DFT results

[derived from HSE06, and from the study of self-trapping (r2SCAN, with the carrier's self-interaction removed), with any spin-orbit correction] Mg6TiO8 (Fm-3m): calculated band gap (including any spin-orbit correction) minus the self-trapped hole level depth = 3.61 eV
[derived from HSE06, and from the study of self-trapping (r2SCAN, with the carrier's self-interaction removed), with any spin-orbit correction] AgC3O5N5 (P21/c): calculated band gap (including any spin-orbit correction) minus the self-trapped hole level depth = 1.65 eV
[derived from HSE06, and from the study of self-trapping (r2SCAN+rVV10, with the carrier's self-interaction removed), with any spin-orbit correction] Li7MgSi8O7N9 (P1): calculated band gap (including any spin-orbit correction) minus the self-trapped hole level depth = 3.50 eV